Calculated properties

Pd$_{5}$Sc in P-62m / r2SCAN / principal component of the electric field gradient at the scandium site 0.02 ×10²¹ V/m²
Li7B8C8 in P-3m1 / r2SCAN / B$_{0}$ 148 GPa
Mg4SSe2Te in C2/m / PBEsol / B$_{0}$ 61 GPa
GaS monolayer supported on Ir(100) / r2SCAN+rVV10 (remark: the sheet didn't stay whole) / unrelaxed W$_{sep}$ 1.971 J/m^2 / equilibrium interlayer distance d$_{eq}$ 2.172 Å / contact work function 5.746 eV / change in vacuum level upon adsorption of the 2D material -1.139 eV
AsPSb$_{2}$Zr$_{4}$ in P-3m1 / r2SCAN / superconducting transition temperature for μ* = 0.10 0.00 K / superconducting transition temperature for μ* = 0.16 0.00 K
FePt$_{5}$V$_{4}$ in P4/mmm / r2SCAN / plasma frequency ω$_{p}$ 4.76 eV / r.m.s. Fermi speed 4.60 ×10⁵ m/s / λ × ρ$_{0}$ 10.4 ×10⁻¹⁶ Ω m² / lowest Drude plasma frequency 2.57 eV / maximum Drude plasma frequency 5.54 eV / resistivity scaling figure of merit ρλ for the best axis 7.74 ×10⁻¹⁶ Ω m²
boron subphosphide (B$_{6}$P) in R-3m / r2SCAN / B/G ratio 1.02 / longitudinal speed of sound 13.5 km/s / transverse sound velocity 8.83 km/s / mean sound velocity v$_{m}$ 9.68 km/s / Debye temperature 1400 K / minimal lattice thermal conductivity (k$_{min}$) 4.1 W/m·K [experiment: Debye temperature = 1160 K (boron carbide type, from elastic constants, sound velocities)]
CaAg3Zn2 in P6/mmm / PET-OMat-S (machine-learned potential) / ΔE$_{f}$ -0.22 eV/atom
Ca6MgIn in I4/mmm / r2SCAN / mean Bader basin volume V$_{Bader}$ of Ca 29.1 Å³ / mean Bader basin volume V$_{Bader}$ of Mg 52.9 Å³ / mean Bader basin volume V$_{Bader}$ of In 61.6 Å³
IrPt$_{3}$Sc$_{4}$ in Pmmm / r2SCAN / reflectance dip wavelength 420 nm / reflectance at the dip minimum 20 %
Ba4La2RuSbO12 in C2/m / r2SCAN / energy above the hull (EAH) 0.0 meV/atom / cohesive energy of the solid 5.71 eV/atom / theoretical density 6.48 g/cc / SOC-corrected formation energy -2.757 eV/atom
wurtzite aluminum nitride, N interstitial / HSE06 / (−1/−3) level relative to the valence band maximum 5.04 eV / (−1/−3) level's depth below the conduction band minimum 0.56 eV
GeMg$_{2}$Ru$_{4}$Zr in P4/mmm / PBEsol / cell volume per atom 14.8 Å^3/atom
Ag2Ru2O7 in C2/m / HSE06 / electronic dielectric constant 8.02 / index of refraction (n) 2.83 / n$_{max}$ − n$_{min}$ 0.762 / sub-bandgap reflectance 0.229 / electronic contribution to the polarizability 28.3 Å³ per formula unit
film of hexagonal CdSe(11-20) on 4H SiC(11-20) / r2SCAN+rVV10 / separation work 0.94 J/m^2 / shortest nearest-neighbour distance across the interface 2.28 Å / interface dipole Δ -0.65 eV
As$_{3}$Sb$_{3}$Sc$_{10}$ in P-62m, Sn substitutional on As, 1 of 6 replaced / r2SCAN+SOC (remark: doubtful: it includes the strain energy of another functional's geometry) / substitution energy E$_{sub}$ 1.09 eV
NOTi$_{4}$ in I4$_{1}$md / r2SCAN / average interband ε₂ between 800 and 2500 nm 26
niobium oxytrifluoride (NbOF$_{3}$) in P2$_{1}$2$_{1}$2$_{1}$ / r2SCAN / largest electro-optic tensor element r$_{ij}$ 2.57 pm/V / maximum electro-optic figure of merit n³r 14.2 pm/V / maximum electro-optic figure of merit n³r/ε (ε along the field) 1.15 pm/V
cubic KZnF$_{3}$(100)/tetragonal K$_{2}$MgH$_{4}$(001) heterojunction / r2SCAN+rVV10 with HSE06 band edges / VBO (KZnF$_{3}$ relative to K$_{2}$MgH$_{4}$) -1.67 eV / CBO (KZnF$_{3}$ relative to K$_{2}$MgH$_{4}$) 0.106 eV
copper aluminum telluride (CuAlTe$_{2}$) in Pm, pressure: 0.5 GPa / r2SCAN+D3(BJ) / lowest optical-branch frequency at the BZ center (negative for an imaginary mode) 19.72 cm⁻¹
MgZn3S4 in Amm2 / PET-OMat-S (machine-learned potential) / isotropic average of the lattice thermal conductivity tensor at 300 K 9.196 W/m·K / average κ$_{L}$ at 300 K (isotopically pure) 9.446 W/m·K
C$_{4}$HfZr$_{3}$ in Pm-3m / r2SCAN / Hf 5d partial density of states at the Fermi level per eV per Hf atom 0.073 / Zr 4d partial density of states at the Fermi level per eV per Zr atom 0.078 / C 2p partial density of states at the Fermi level per eV per C atom 0.16
CsIO$_{8}$Se$_{2}$ in C2/m / r2SCAN shifted to the HSE06 gap / RI at 589 nm (28° from the c axis) 1.71 / index of refraction for b-polarized light (589 nm) 2.00 / refractive index for 589 nm light polarised at an angle of 55° to the a-axis 2.03
C$_{8}$H$_{7}$NS in P2$_{1}$ / HSE06 / calculated E$_{gap}$ 4.49 eV
A15 IrNb$_{3}$, (210) slab / r2SCAN / work function Φ 4.12 eV
zinc-blende ZnSe in F-43m / PBEsol (remark: doubtful) / total (electronic + ionic) dielectric constant 10.3 [experiment: static permittivity = 9.1 (unclamped)]
C$_{6}$H$_{16}$Cl$_{4}$N$_{4}$Pt in P2$_{1}$/c / r2SCAN+rVV10 / m$_{e}$* (DOS) 7.4 m_0 / effective DOS N$_{c}$ (T = 300 K) 5.1e+20 per cm³ / spacing of the two lowest CBs 0.00 eV / hole mass 5.7 m_0 / m$_{dh}$* 4.7 m_0 / VB effective density of states at 300 K 2.5e+20 per cm³
Ge$_{2}$MnO$_{7}$Sr$_{2}$ melilite, (100) slab, top layer O, then Sr / r2SCAN+U / surface energy 1.11 J/m^2
MnP-type iron arsenide in Pnma / r2SCAN / ΔE$_{f}$ -0.10 eV/atom [experiment: formation enthalpy = -43.51 kJ/mol (westerveldite, 298.15 K)]
Br$_{8}$CsH$_{2}$Re in C2/m / r2SCAN+rVV10 / magnetisation μ$_{0M}$ 0.065 T / degree of spin polarisation at the Fermi energy 100 %
film of orthorhombic Ge$_{2}$ON$_{2}$(110) on monoclinic As$_{2}$Te$_{3}$(001) / r2SCAN+rVV10 / separation work 0.69 J/m^2 / shortest nearest-neighbour distance across the interface 1.85 Å / interface dipole Δ 1.13 eV
AcTe$_{6}$Th in Amm2 / r2SCAN+rVV10 / reflectance dip wavelength 470 nm / reflectance at the dip minimum 30 %